Simulation summary

crystal; symmetry; method; remark; highest zone-center phonon frequency [cm-1]
sodium cerium selenide NaCeSe2; R-3m, #166; PBEsol; without LO-TO splitting; 172